| Crystal | Theory | Strain at the best match to GaN(0001) that keeps its symmetry [%] | Smallest cell that fits GaN(0001) within 2% [Å²] | Strain at the best simple match to GaN(0001) that keeps its symmetry [%] | Strain at the best simple match to GaN(0001) [%] |
|---|---|---|---|---|---|
| ilmenite LiNbO3 | r²SCAN | 5.8 | 88 | 5.8 | 5.8 |